At the r2SCAN+rVV10 level, Rh(111) on YVO4(110) (remark: this method failed a lab check: a work of adhesion's change between two substrates) shows an ideal work of separation (W_sep) of 1.04 J m⁻², an effective work of adhesion min(W_sep, 2γ_metal) of 1.04 J m⁻² and a Young's contact angle of 128 deg. According to r2SCAN+rVV10, orthorhombic LaRh(010) deposited on rock-salt NaH(100) (remark: this method failed a lab check: work of separation) has a separation work of 0.38 J m⁻². At the r2SCAN+rVV10 level, Fm-3m LiF(100) on Pm-3m ScF3(110), fit 3 shows a separation work of 0.568 J m⁻², a shortest distance across the interface of 1.86 angstrom and an interface dipole Δ of -3.06 eV. At the r2SCAN+rVV10 level, Fm-3m YH2(111) on Pnma NiSi(011) shows a separation work of 2.20 J m⁻², a shortest distance across the interface of 1.69 angstrom and a ΔΦ (YH2 relative to NiSi) of -1.94 eV. According to r2SCAN+rVV10, mullite-type Bi2Al4O9(010) deposited on orthorhombic GeSe(001) has a separation work of 0.27 J m⁻², a shortest distance across the interface of 2.05 angstrom and an interface dipole Δ of -1.25 eV. According to r2SCAN+rVV10, rock-salt NaH(100) deposited on orthorhombic MgGeN2(010), coincidence cell 2 has a separation work of 0.845 J m⁻², a shortest distance across the interface of 1.60 angstrom and an interface dipole Δ of -1.83 eV. At the r2SCAN+rVV10 level, hexagonal Nd(0001) deposited on fcc Pt(111) shows a separation work of 4.61 J m⁻², a shortest distance across the interface of 2.65 angstrom and a ΔΦ (Nd relative to Pt) of -2.50 eV. At the r2SCAN+rVV10 level, R-3m PtCoO2(11-20) on I41md TaP(101) shows a separation work of 2.76 J m⁻², a shortest distance across the interface of 2.01 angstrom and a ΔΦ (PtCoO2 relative to TaP) of 0.20 eV. According to r2SCAN+rVV10, cubic ScPt3(100) deposited on cubic YPt3(100), coincidence cell 2 has a separation work of 5.24 J m⁻², a shortest distance across the interface of 2.78 angstrom and a ΔΦ (ScPt3 relative to YPt3) of -0.887 eV. At the r2SCAN+rVV10 level, rhombohedral BiFeO3(11-20) deposited on tetragonal Si3Ge(112) [diamond structure (110)] shows a separation work of 2.54 J m⁻², a shortest distance across the interface of 1.65 angstrom and an interface dipole Δ of -0.28 eV. At the r2SCAN+rVV10 level, hexagonal NiSb(10-10) deposited on fcc Cu(100) shows a separation work of 1.91 J m⁻², a shortest distance across the interface of 2.50 angstrom and a ΔΦ (NiSb relative to Cu) of 0.145 eV. At the r2SCAN+rVV10 level, bcc Cr(100) deposited on trigonal Co2AlSi2(01-11) shows a separation work of 3.14 J m⁻², a shortest distance across the interface of 2.31 angstrom and a ΔΦ (Cr relative to Co2AlSi2) of -0.87 eV. According to r2SCAN+rVV10, fcc Pt(111) deposited on orthorhombic TiSi(001) has a separation work of 4.89 J m⁻², a shortest distance across the interface of 2.24 angstrom and a ΔΦ (Pt relative to TiSi) of 1.87 eV. According to r2SCAN+rVV10, tetragonal AgAlS2(110) deposited on tetragonal AgGaS2(110), coincidence cell 3 has a separation work of 0.68 J m⁻², a minimum film–substrate interatomic distance of 2.27 angstrom and an interface dipole Δ of 0.07 eV. According to r2SCAN+rVV10, P63/mmc Cr2AlC(0001) on Pm-3m ScRh3(111) has a separation work of 5.35 J m⁻², a shortest distance across the interface of 2.56 angstrom and a ΔΦ (Cr2AlC relative to ScRh3) of 0.47 eV. At the r2SCAN+rVV10 level, olivine-type BeAl2O4(101) deposited on orthorhombic Ta3N5(110) shows a separation work of 2.12 J m⁻², a shortest distance across the interface of 1.64 angstrom and an interface dipole Δ of -0.00114 eV. At the r2SCAN+rVV10 level, Al(001) on Zr-ended ZrB2(0001) (aluminium diboride structure) shows an ideal work of separation (W_sep) of 3.92 J m⁻², an effective work of adhesion min(W_sep, 2γ_metal) of 2.39 J m⁻², a Young's contact angle of 0 deg and an equilibrium interfacial distance d0 of 2.37 angstrom. According to r2SCAN+rVV10, orthorhombic MoO3(100) deposited on cubic ZnSe(110) has a separation work of 0.277 J m⁻², a shortest distance across the interface of 2.15 angstrom and an interface dipole Δ of 0.398 eV. According to r2SCAN+rVV10, C2/c Pd5B2(100) on Pa-3 PdAs2(110) has a separation work of 2.35 J m⁻², a shortest distance across the interface of 2.37 angstrom and a ΔΦ (Pd5B2 relative to PdAs2) of -0.36 eV. According to r2SCAN+rVV10, Fm-3m Au(111) on R-3 Ba2BiSbO6(10-11) (remark: this method failed a lab check: work of separation) has a separation work of 0.704 J m⁻². At the r2SCAN+rVV10 level, tetragonal Nd2O2Te(101) deposited on cubic CaS(100) shows a separation work of 0.858 J m⁻², a shortest distance across the interface of 2.37 angstrom and an interface dipole Δ of -0.947 eV. At the r2SCAN+rVV10 level, cubic CeO2(110) deposited on tetragonal InGaP2(112) [zincblende (110)] shows a separation work of 1.42 J m⁻², a shortest distance across the interface of 1.89 angstrom and an interface dipole Δ of -1.88 eV. According to r2SCAN+rVV10, In(101) on NbC(110) has an ideal work of separation (W_sep) of 2.37 J m⁻², an effective work of adhesion min(W_sep, 2γ_metal) of 1.03 J m⁻², a Young's contact angle of 0 deg and an equilibrium interfacial distance d0 of 2.21 angstrom. According to r2SCAN+rVV10, P-3m1 SiTe2(0001) on C2/m TaAs2(20-1) has a separation work of 0.74 J m⁻², a shortest distance across the interface of 2.70 angstrom and a ΔΦ (SiTe2 relative to TaAs2) of -0.08 eV.